DFT results

CdC7H2O6·3H2O (space group P1, No. 1) was studied in DFT-r2SCAN, where its wavenumber of the most intense Raman band equals 1423 cm-1, its strongest Raman peak area as % of total spectral area equals 9, its Raman efficiency dS/dΩ of the most intense line equals 84 ×10⁻⁹ per cm per sr, its total Raman scattering efficiency S equals 910 ×10⁻⁹ per cm per sr and its orientationally averaged clamped-ion permittivity equals 2.81.
Within DFT-r2SCAN, IrSi3P2 (space group P1) is found to have a wavenumber of the most intense Raman band of 151 cm-1, a strongest Raman peak area as % of total spectral area of 34, a Raman efficiency dS/dΩ of the most intense line of 13000 ×10⁻⁹ per cm per sr, a total Raman scattering efficiency S of 37000 ×10⁻⁹ per cm per sr and an orientationally averaged clamped-ion permittivity of 15.28.
AlScTe3 (space group Ama2, No. 40) was studied in r2SCAN+rVV10 and r2SCAN, where its wavenumber of the most intense Raman band equals 55 cm-1, its strongest Raman peak area as % of total spectral area equals 18, its Raman efficiency dS/dΩ of the most intense line equals 2200 ×10⁻⁹ per cm per sr, its total Raman scattering efficiency S equals 12000 ×10⁻⁹ per cm per sr and its orientationally averaged clamped-ion permittivity equals 7.73.
Within DFT-r2SCAN, Al6Cd4O12S (space group I-43m, No. 217) is found to have a wavenumber of the most intense Raman band of 121 cm-1, a strongest Raman peak area as % of total spectral area of 37, a Raman efficiency dS/dΩ of the most intense line of 25 ×10⁻⁹ per cm per sr, a total Raman scattering efficiency S of 69 ×10⁻⁹ per cm per sr and an orientationally averaged clamped-ion permittivity of 3.07.
Within DFT-r2SCAN, HfNiGe (space group F-43m) is found to have a wavenumber of the most intense Raman band of 198 cm-1, a strongest Raman peak area as % of total spectral area of 55, a Raman efficiency dS/dΩ of the most intense line of 2500 ×10⁻⁹ per cm per sr, a total Raman scattering efficiency S of 4500 ×10⁻⁹ per cm per sr and an orientationally averaged clamped-ion permittivity of 17.65.
Within r2SCAN+rVV10 and r2SCAN, Ag2MgSe4Ti (space group I-4, No. 82) is found to have a wavenumber of the most intense Raman band of 220 cm-1, a strongest Raman peak area as % of total spectral area of 45, a Raman efficiency dS/dΩ of the most intense line of 4600 ×10⁻⁹ per cm per sr, a total Raman scattering efficiency S of 10000 ×10⁻⁹ per cm per sr and an orientationally averaged clamped-ion permittivity of 7.42.
Within DFT-r2SCAN, Ga2S2Se2Zn (space group C2, No. 5) is found to have a wavenumber of the most intense Raman band of 137 cm-1, a strongest Raman peak area as % of total spectral area of 27, a Raman efficiency dS/dΩ of the most intense line of 820 ×10⁻⁹ per cm per sr, a total Raman scattering efficiency S of 3000 ×10⁻⁹ per cm per sr and an orientationally averaged clamped-ion permittivity of 6.11.
AgBS2 (space group I-42d) was studied in DFT-r2SCAN, where its wavenumber of the most intense Raman band equals 352 cm-1, its strongest Raman peak area as % of total spectral area equals 22, its Raman efficiency dS/dΩ of the most intense line equals 220 ×10⁻⁹ per cm per sr, its total Raman scattering efficiency S equals 1000 ×10⁻⁹ per cm per sr and its orientationally averaged clamped-ion permittivity equals 7.04.
Within DFT-r2SCAN, HfMg3N6Zr2 (space group C2/m, No. 12) is found to have a wavenumber of the most intense Raman band of 648 cm-1, a strongest Raman peak area as % of total spectral area of 78, a Raman efficiency dS/dΩ of the most intense line of 1300 ×10⁻⁹ per cm per sr, a total Raman scattering efficiency S of 1700 ×10⁻⁹ per cm per sr and an orientationally averaged clamped-ion permittivity of 7.52.
TmAl3(BO3)4 (space group R32) was studied in DFT-r2SCAN, where its wavenumber of the most intense Raman band equals 1023 cm-1, its strongest Raman peak area as % of total spectral area equals 30, its Raman efficiency dS/dΩ of the most intense line equals 11 ×10⁻⁹ per cm per sr, its total Raman scattering efficiency S equals 38 ×10⁻⁹ per cm per sr and its orientationally averaged clamped-ion permittivity equals 3.07.
CaSeO4 (space group Cmce) was studied in DFT-r2SCAN, where its wavenumber of the most intense Raman band equals 868 cm-1, its strongest Raman peak area as % of total spectral area equals 42, its Raman efficiency dS/dΩ of the most intense line equals 190 ×10⁻⁹ per cm per sr, its total Raman scattering efficiency S equals 460 ×10⁻⁹ per cm per sr and its orientationally averaged clamped-ion permittivity equals 2.84.
Within r2SCAN+rVV10 and r2SCAN, HfS2 (space group P6_3/mmc, No. 194) is found to have a wavenumber of the most intense Raman band of 334 cm-1, a strongest Raman peak area as % of total spectral area of 70, a Raman efficiency dS/dΩ of the most intense line of 1600 ×10⁻⁹ per cm per sr, a total Raman scattering efficiency S of 2300 ×10⁻⁹ per cm per sr and an orientationally averaged clamped-ion permittivity of 6.67. As measured, HfS2 (CdI2 type, P-3m1) has an electronic permittivity of 5.3 (in the basal plane, 298 K, infrared reflectance).
BeF4KLi (space group P6_3, No. 173) was studied in DFT-r2SCAN, where its wavenumber of the most intense Raman band equals 63 cm-1, its strongest Raman peak area as % of total spectral area equals 23, its Raman efficiency dS/dΩ of the most intense line equals 2.6 ×10⁻⁹ per cm per sr, its total Raman scattering efficiency S equals 11 ×10⁻⁹ per cm per sr and its orientationally averaged clamped-ion permittivity equals 1.79.
Within r2SCAN+rVV10 and r2SCAN, F3OV (space group P2_1/c, No. 14) is found to have a wavenumber of the most intense Raman band of 935 cm-1, a strongest Raman peak area as % of total spectral area of 25, a Raman efficiency dS/dΩ of the most intense line of 740 ×10⁻⁹ per cm per sr, a total Raman scattering efficiency S of 3000 ×10⁻⁹ per cm per sr and an orientationally averaged clamped-ion permittivity of 3.22.
AgGa5Se4S4 (space group P-42m) was studied in DFT-r2SCAN, where its wavenumber of the most intense Raman band equals 237 cm-1, its strongest Raman peak area as % of total spectral area equals 45, its Raman efficiency dS/dΩ of the most intense line equals 2500 ×10⁻⁹ per cm per sr, its total Raman scattering efficiency S equals 5500 ×10⁻⁹ per cm per sr and its orientationally averaged clamped-ion permittivity equals 6.28.
AgCd2InS4 (space group I-42m, No. 121) was studied in r2SCAN+rVV10 and r2SCAN, where its wavenumber of the most intense Raman band equals 252 cm-1, its strongest Raman peak area as % of total spectral area equals 45, its Raman efficiency dS/dΩ of the most intense line equals 2000 ×10⁻⁹ per cm per sr, its total Raman scattering efficiency S equals 4400 ×10⁻⁹ per cm per sr and its orientationally averaged clamped-ion permittivity equals 5.99.